Simulation summary

| Compound | Space group | Functional | Result |
|---|---|---|---|
| Ba4LaSe5 | I4/mmm | r2SCAN+rVV10 | average Ba Bader charge 1.39 e; average La Bader charge 1.69 e; average Se Bader charge -1.45 e |
| WFePt₂ | Pmmm | DFT (r2SCAN) | average W Bader charge 0.97 e; average Fe Bader charge 0.65 e; average Pt Bader charge -0.81 e |
| Mg₂Au₂Al | P4/mbm | DFT (r2SCAN) | average Mg Bader charge 1.60 e; average Au Bader charge -2.24 e; average Al Bader charge 1.28 e |
| V₂Pt₉Au | P4/mmm | DFT (r2SCAN) | average V Bader charge 1.44 e; average Pt Bader charge -0.32 e; average Au Bader charge -0.01 e |